DFT results

orthorhombic CdCs2Se2 (Ibam) by HSE06 -> formation energy -1.14 eV/atom
tetragonal Zn2Si15P2S (P-4m2) by HSE06 -> formation energy -0.15 eV/atom
HfZr2TiTe8 (P2/m) by r²SCAN+D3(BJ) -> formation energy -0.98 eV/atom
trigonal Pd2Rh2Ca3As4 (P-3m1) by r2SCAN -> formation energy -0.94 eV/atom
monoclinic C3H6ClNO (P2_1/c) by r²SCAN+rVV10 -> formation energy -0.42 eV/atom
orthorhombic Ga3ZrHf2 (Cmmm) by OFR2 -> formation energy -0.47 eV/atom
orthorhombic GaAu3Ag4 (Immm) by r2SCAN -> formation energy -0.03 eV/atom
BaCaPdGa (R3m) by r2SCAN -> formation energy -0.55 eV/atom
cubic Ni60Y11C6 (Im-3m) by r2SCAN -> formation energy -0.23 eV/atom
rhombohedral Ga3Pt4Fe (R3) by r2SCAN -> formation energy -0.55 eV/atom
C32H32ClN4O4Ru2 (I-4) by r²SCAN+rVV10 -> formation energy -0.17 eV/atom
MnI2 (P-3m1) by vdW-DF2 -> formation energy -0.50 eV/atom [lab value: formation enthalpy -59.3 kcal/mol (298 K)]
Na3CaY3Te7 (R3m) by r²SCAN+rVV10 -> formation energy -1.60 eV/atom
hexagonal Sc3FeNa2O7 (P6_3/mmc) by r²SCAN+U -> formation energy -3.02 eV/atom
YBi2SbTe6 (R3m) by r²SCAN+rVV10 -> formation energy -0.57 eV/atom
orthorhombic In5Ni3Zr2 (Cmc2_1) by r2SCAN -> formation energy -0.31 eV/atom
monoclinic SnGa3Mg4Sr4 (Pm) by r2SCAN -> formation energy -0.43 eV/atom
hexagonal Au2BaSi (P6_3/mmc) by r2SCAN -> formation energy -0.48 eV/atom
trigonal PtTe2 (P-3m1) by rev-vdW-DF2 -> formation energy -0.38 eV/atom [lab value: formation enthalpy -14 kcal/mol (298 K)]
LaSeS (P21/c) by r2SCAN -> formation energy -2.10 eV/atom
orthorhombic RhRu5Y6 (Immm) by r2SCAN -> formation energy -0.40 eV/atom
trigonal Ni2YMgSi2 (P-3m1) by SCAN -> formation energy -0.68 eV/atom
CsTlNiSe2 (Imm2) by r²SCAN+rVV10 -> formation energy -0.66 eV/atom
monoclinic Bi2Ca6S9 (C2/c), no spin by r²SCAN+rVV10 -> formation energy -1.85 eV/atom